First-principles data

When PdSn2 with 4/8 of the Pd sublattice occupied by Ag and 8/16 of the Sn sublattice by Pb is calculated with r²SCAN (remark: it fails the test of stability), the relative volume of formation is -1.61 %, the enthalpy of formation from the elements is -0.1406 eV/atom and the energy with respect to the most stable combination of other phases is 0.0690 eV/atom.
We ran r2SCAN+rVV10 on monoclinic Cu2HgGeTe3S (Cm, monoclinic) and found that its constant-volume heat capacity at 50 K is 85.6 J/(mol K), its constant-volume heat capacity at 100 K is 144.0 J/(mol K), its constant-volume heat capacity at 200 K is 180.8 J/(mol K), its constant-volume heat capacity at 298 K is 190.4 J/(mol K), its constant-volume heat capacity at 600 K is 197.6 J/(mol K) and its constant-volume heat capacity at 1000 K is 198.4 J/(mol K).
When amorphous 57.1SiO2·14.3Li2O·28.6SrO is calculated with r2SCAN+rVV10 (remark: a learned potential made the glass), the vibrational contribution to the entropy at 300 K is 2.09 k_B per atom and the zero-point energy is 86.8 meV per atom.
We ran r²SCAN on TaPt9Cu2 (P4/mmm) and found that its convex hull distance ΔE_hull is 26 meV per atom, its cohesive energy of the solid is 5.93 eV/atom, its DOS at E_F is 1.06 per eV per atom, its γ_band is 29.9 mJ/(mol K²), its theoretical density is 19.26 g/cc and its SOC-corrected formation energy is -0.345 eV/atom.
We ran r²SCAN on monoclinic Y6GeAs2S3 (C2/m, monoclinic) and found that its convex hull distance ΔE_hull is 16 meV per atom, its cohesive energy of the solid is 5.56 eV/atom, its DOS at E_F is 0.25 per eV per atom, its γ_band is 7.1 mJ/(mol K²) and its theoretical density is 5.09 g/cc.
When orthorhombic CoPdAgIn (Pmmm, orthorhombic) (+3% [001]/[010] shear strain) is calculated with PBEsol+DMFT, the electronic specific heat coefficient is 128.48 mJ/(mol K²).
When orthorhombic NiRhCu14 (Amm2, orthorhombic) is calculated with r²SCAN, the convex hull distance ΔE_hull is 19 meV per atom, the cohesive energy of the solid is 4.02 eV/atom, the DOS at E_F is 0.44 per eV per atom, the γ_band is 16.8 mJ/(mol K²) and the theoretical density is 9.44 g/cc.
When monoclinic Gd3Y13O24 (C2, monoclinic) is calculated with r²SCAN, the S_vib at 50 K is 40 J/(mol K), the S_vib at 100 K is 180 J/(mol K), the S_vib at 200 K is 520 J/(mol K), the S_vib at 298 K is 816 J/(mol K), the S_vib at 600 K is 1436 J/(mol K) and the S_vib at 1000 K is 1928 J/(mol K).
We ran r²SCAN on rhombohedral MgHf3Ir4 (R-3m, rhombohedral) and found that its convex hull distance ΔE_hull is 55 meV per atom, its cohesive energy of the solid is 7.09 eV/atom, its DOS at E_F is 0.66 per eV per atom, its γ_band is 12.32 mJ/(mol K²), its theoretical density is 16.27 g/cc and its SOC-corrected formation energy is -0.918 eV/atom.
We ran r²SCAN on CrPd (Pnma) and found that its convex hull distance ΔE_hull is 48 meV per atom, its cohesive energy of the solid is 3.89 eV/atom, its DOS at E_F is 0.97 per eV per atom, its γ_band is 4.56 mJ/(mol K²) and its theoretical density is 8.89 g/cc.
We ran PBEsol+DMFT on hexagonal TiN (P-62m, hexagonal) and found that its electronic specific heat coefficient is 5.764 mJ/(mol K²). As measured, TiN (Fm-3m) has a Sommerfeld coefficient of 2.5 mJ/(mol K²) (low-temperature specific heat).
When trigonal Cs3CuCd2Br9 (P-3m1, trigonal) is calculated with r2SCAN+rVV10, the convex hull distance ΔE_hull is 36 meV per atom, the cohesive energy of the solid is 2.83 eV/atom, the DOS at E_F is 0.14 per eV per atom, the γ_band is 5.1 mJ/(mol K²) and the theoretical density is 4.98 g/cc.
When Be2GeO4 (I-4) is calculated with first-order quasi-harmonic phonons in HSE06 (with r2SCAN's k-mesh correction), the coefficient of linear thermal expansion α_L at 300 K, averaged over directions (HSE06 hybrid functional) is 3.8 10⁻⁶/K, the HSE06 average coefficient of linear thermal expansion between 300 and 1000 K is 6.4 10⁻⁶/K, the average Grüneisen parameter at 300 K (HSE06) is 0.62, the (∂P/∂T)_V at 300 K (HSE06) is 1.64 MPa/K, the HSE06-calculated bulk modulus in the Reuss approximation at T = 300 K is 142.4 GPa and the C_p(300 K) from HSE06 is 102.9 J/(mol K).
When orthorhombic HfVMn (Imma, orthorhombic) is calculated with r²SCAN, the convex hull distance ΔE_hull is 0.0 meV per atom, the cohesive energy of the solid is 4.94 eV/atom, the DOS at E_F is 0.40 per eV per atom, the γ_band is 2.82 mJ/(mol K²), the theoretical density is 9.84 g/cc and the SOC-corrected formation energy is -0.192 eV/atom.
When rhombohedral SnP2S6 (R3, rhombohedral) is calculated with r2SCAN+rVV10, the constant-volume heat capacity at 50 K is 45.9 J/(mol K), the constant-volume heat capacity at 100 K is 102.6 J/(mol K), the constant-volume heat capacity at 200 K is 162.9 J/(mol K), the constant-volume heat capacity at 298 K is 189.9 J/(mol K), the constant-volume heat capacity at 600 K is 214.2 J/(mol K) and the constant-volume heat capacity at 1000 K is 220.5 J/(mol K).
We ran r²SCAN on rhombohedral Sr2CaAg2Al7 (R-3m, rhombohedral) and found that its convex hull distance ΔE_hull is 38 meV per atom, its cohesive energy of the solid is 3.33 eV/atom, its DOS at E_F is 0.42 per eV per atom, its γ_band is 11.8 mJ/(mol K²) and its theoretical density is 4.01 g/cc.
We ran PBEsol on cubic Ba2AuAs (Fm-3m, cubic) and found that its lowest optical-branch frequency at the BZ center (negative for an imaginary mode) is 55.86 cm⁻¹, its isotropically averaged linear thermal expansion coefficient (TEC) at 300 K is 16.89 10⁻⁶/K, its heat-capacity-weighted average of the mode Grüneisen parameters at 300 K is 1.549, its isobaric heat capacity C_p at T = 300 K is 100.84 J/(mol K) and its S_298.15 is 209.76 J/(mol K).
When Sr2NiPd3Sb4 (P-4m2) is calculated with r²SCAN, the convex hull distance ΔE_hull is 26 meV per atom, the cohesive energy of the solid is 3.82 eV/atom, the DOS at E_F is 0.46 per eV per atom, the γ_band is 10.9 mJ/(mol K²), the theoretical density is 7.54 g/cc and the SOC-corrected formation energy is -0.738 eV/atom.
When Sr2MnMoO6 (P21/c) is calculated with r2SCAN+U, the constant-volume heat capacity at 50 K is 41 J/(mol K), the constant-volume heat capacity at 100 K is 100 J/(mol K), the constant-volume heat capacity at 200 K is 170 J/(mol K), the constant-volume heat capacity at 298 K is 203 J/(mol K), the constant-volume heat capacity at 600 K is 235 J/(mol K) and the constant-volume heat capacity at 1000 K is 244 J/(mol K).
When monoclinic ZnCo2O4 (P2/m, monoclinic) is calculated with r2SCAN, quasi-harmonic to first order, at constant pressure, with the electrons' part, if any, the r2SCAN-calculated heat capacity Cp at 300 K is 128.1 J/(mol K).
We ran r²SCAN on orthorhombic NaCePd2In4 (Amm2, orthorhombic) and found that its convex hull distance ΔE_hull is 0.0 meV per atom, its cohesive energy of the solid is 3.45 eV/atom, its DOS at E_F is 0.40 per eV per atom, its γ_band is 7.52 mJ/(mol K²) and its theoretical density is 7.64 g/cc.
When tetragonal BaPdZnSn2 (P4/nmm, tetragonal) is calculated with r²SCAN, the convex hull distance ΔE_hull is 31 meV per atom, the cohesive energy of the solid is 3.45 eV/atom, the DOS at E_F is 0.40 per eV per atom, the γ_band is 4.75 mJ/(mol K²), the theoretical density is 7.27 g/cc and the SOC-corrected formation energy is -0.623 eV/atom.
When orthorhombic Ba2Gd2Cu2Ti2O11 (Pmc21, orthorhombic) is calculated with a learned potential, harmonic, on a structure that the potential relaxed and DFT didn't, the first phononic band gap edge ratio from a machine-learned interatomic potential (upper/lower, 1 when there is no gap) is 1.07, the zero-point energy from a machine-learned potential is 59.1 meV per atom and the S_vib (298 K, MLIP) is 410 J/(mol K).
We ran r2SCAN+rVV10 on rhombohedral TlYTe2 (R-3m, rhombohedral) and found that its S_vib at 50 K is 43.6 J/(mol K), its S_vib at 100 K is 95.2 J/(mol K), its S_vib at 200 K is 158.4 J/(mol K), its S_vib at 298 K is 197.2 J/(mol K), its S_vib at 600 K is 266.4 J/(mol K) and its S_vib at 1000 K is 317.2 J/(mol K).
When amorphous 44.9Al2O3·31.5SiO2·12.6B2O3·11SrO is calculated with r2SCAN+rVV10 (remark: a learned potential made the glass), the vibrational contribution to the entropy at 300 K is 1.71 k_B per atom and the zero-point energy is 98.1 meV per atom.
When hexagonal Tb5Ge3B (P63/mcm, hexagonal) is calculated with r²SCAN, the convex hull distance ΔE_hull is 157 meV per atom, the DOS at E_F is 0.78 per eV per atom, the γ_band is 16.56 mJ/(mol K²) and the theoretical density is 8.20 g/cc.
We ran r2SCAN+rVV10 on sanguite (KCuCl3) (P21/c) and found that its constant-volume heat capacity at 50 K is 47.0 J/(mol K), its constant-volume heat capacity at 100 K is 85.0 J/(mol K), its constant-volume heat capacity at 200 K is 110.5 J/(mol K), its constant-volume heat capacity at 298 K is 118.0 J/(mol K), its constant-volume heat capacity at 600 K is 123.0 J/(mol K) and its constant-volume heat capacity at 1000 K is 124.0 J/(mol K).
When tetragonal Ta7VCr2Mn2 (I4mm, tetragonal) is calculated with PBEsol+DMFT, the electronic specific heat coefficient is 24.00 mJ/(mol K²).
When rhombohedral Ba2NiRh (R3m, rhombohedral) is calculated with r2SCAN+rVV10, the convex hull distance ΔE_hull is 0.0 meV per atom, the cohesive energy of the solid is 3.94 eV/atom, the DOS at E_F is 0.33 per eV per atom, the γ_band is 3.12 mJ/(mol K²) and the theoretical density is 5.49 g/cc.
We ran PBEsol+DMFT on tetragonal V2MoO6 (P42/mnm, tetragonal) and found that its electronic specific heat coefficient is 28.071 mJ/(mol K²).
We ran r2SCAN+rVV10 on tetragonal Cs2SbBr5Cl (I4mm, tetragonal) and found that its convex hull distance ΔE_hull is 2 meV per atom, its cohesive energy of the solid is 2.84 eV/atom, its DOS at E_F is 0.40 per eV per atom, its γ_band is 8.46 mJ/(mol K²), its theoretical density is 4.44 g/cc and its SOC-corrected formation energy is -1.382 eV/atom.
When cubic Ni2AgS4 (Fd-3m, cubic) is calculated with PBEsol+DMFT, the electronic specific heat coefficient is 13.223 mJ/(mol K²).